Computed values

At the HSE06 hybrid DFT level, InFeB2O6 in R-3 (+2% uniaxial strain along [11-20], other dimensions held) (remark: not the ground state) shows a wavenumber of the lowest-lying optical phonon at the Brillouin zone centre (negative if imaginary) of 175.3 cm^-1. At the r2SCAN+rVV10, against HSE06's band edges level, nickel incorporated on the antimony sublattice (NiSb) in ScSb3Te6 in R-3m shows a position of the defect's donor level below E_CBM of 0.92 eV, an acceptor level position above Ev of 0.13 eV, a trap depth of the deepest defect level, relative to the nearest band edge of 0.13 eV, a defect-related photoluminescence (PL) peak energy of 0.34 eV and a classical barrier for nonradiative carrier capture of 0.06 eV. At the r2SCAN+SOC level, Ruddlesden-Popper Ba2SnO4 in I4/mmm shows a spin-splitting energy ΔE (VB) of 0.00 meV, a valence-band spin-splitting constant of 0.00 eV Å, a conduction-band spin splitting of 0.00 meV and a conduction-band spin-splitting coefficient α of 0.00 eV Å. At the r2SCAN+rVV10 level, NbSeO5 in P1 shows an occupation n_4d per Nb atom of 2.6, an occupied Nb 4d band center relative to the valence band maximum of -3.36 eV, an occupation n_4p per Se atom of 1.7, an occupied Se 4p band center relative to the valence band maximum of -5.55 eV, an occupation n_2p per O atom of 4.8 and an occupied O 2p band center relative to the valence band maximum of -2.59 eV. According to r2SCAN with HSE06 band edges, cobalt incorporated on the tantalum sublattice (CoTa) in M-YTaO4 in C2/c has a full width at half maximum of the emission band at 300 K for electron capture at charge -1 of 0.63 eV. According to r2SCAN meta-GGA, Mg3HfPt2 in Pmc21 has a CIELAB lightness L* of 82, a CIELAB a* of 0.00, a b* (CIELAB color) of 4 and a CIE 1976 a,b chroma of 4. According to HSE06 hybrid DFT, Rb4VSe4 in P42/nmc has a calculated band-gap energy of 1.88 eV. At the r2SCAN meta-GGA level, Ti5Rh3 in P4/mmm shows an avg. Im ε_inter for λ from 800 to 2500 nm of 43. According to r2SCAN meta-GGA, Ca2PtIn8 in P4/mmm has a mean Ca Bader volume of 14.3 Å^3, a mean Pt Bader volume of 25.6 Å^3 and a mean In Bader volume of 26.8 Å^3. At the SCAN+rVV10 level, Al2NP in R3m shows a ΔEf of -0.85 eV per atom. At the r2SCAN meta-GGA level, Ca2YPt9 in R-3m shows a Re εr at 633 nm wavelength of -9.3 and an imaginary dielectric function ε2(633 nm) of 22. According to r2SCAN meta-GGA, Rh2CuGa in P4/mmm has a Re εr at 633 nm wavelength of -1.1 and an imaginary dielectric function ε2(633 nm) of 20.